First-principles data

Sn2GeS4 (P21/m, monoclinic) was studied in r²SCAN+rVV10, where its volume per atom equals 25 Å^3/atom.

Within r²SCAN+rVV10, C26H22Ag2F14O4S2 (P-1) is found to have an in-plane electron mass of 7.2 mₑ, a me* (DOS) of 8.3 mₑ, an effective density of states in the conduction band at room temperature of 6e+20 per cm³, an energy separation between the two lowest conduction bands of 0.00 eV, a mh of 2.3 mₑ and an in-plane mh* of 1.6 mₑ.

Within r2SCAN, Li2MgGeS4 (Pmn21, orthorhombic) is found to have a shortest Ge–S distance of 2.22 Å, a shortest Li–S distance of 2.39 Å and a shortest Mg–S distance of 2.44 Å.

Within r²SCAN + SOC, electrons in the conduction band of lanthanum gallate (LaGaO3) (I4/mcm, tetragonal) is found to have a (S²σ/τ)_max at room temperature of 3.3 ×10¹⁰ W/(m K² s), a (S²σ/τ)_max at T = 600 K of 11 ×10¹⁰ W/(m K² s) and a (S²σ/τ)_max at T = 900 K of 21 ×10¹⁰ W/(m K² s).